Compound, Space group, Case, Functional, Result, measured
Ag4BaMg6, P-6m2, -, r²SCAN, modulus of elasticity in shear 12.1 GPa; elastic modulus (E) 33.3 GPa; Poisson ratio (ν) 0.38; density ρ 4.73 g/cc; modulus of hydrostatic compression 47.3 GPa; universal anisotropy index (5G_V/G_R + K_V/K_R − 6) 0.46, -
Cd2P2Sr, P-3m1, -, r²SCAN, net spin moment 0.00 μB per atom, -
Al2Ca3Te6, R3, "(0001) biaxial strain, ε = -3%", GGA-PBEsol, volume 35.0 Å^3/atom, -
Br4KLiMg, P21/m, -, r2SCAN+rVV10, mean Bader effective charge Q_B of K 0.86 e; mean Bader effective charge Q_B of Li 0.90 e; mean Bader effective charge Q_B of Mg 1.69 e; mean Bader effective charge Q_B of Br -0.86 e, -
cubic Si(100) with a trigonal CaSb2O6(10-12) overlayer, -, -, r2SCAN+rVV10, ideal work of separation 2.23 J m-2; shortest nearest-neighbour distance across the interface 1.60 angstrom; interface dipole barrier -0.770 eV, -
B6Y, Pm-3m, -, GGA-PBEsol, modulus of elasticity in shear 80 GPa; elastic modulus (E) 208 GPa, Young's modulus 383 GPa
AuNaTe3U, Cmcm, -, r2SCAN+rVV10, m_e* along c 1.4 m_0; m_e*[100] 1.7 m_0; b-axis electron effective mass 5.1 m_0, -
N4YZr3, Cmmm, spin-orbit: if heavy, r2SCAN with the coupling to phonons, "Sommerfeld coefficient γ (r2SCAN, SOC-corrected where applicable) 8.88 mJ/(mol K²)", -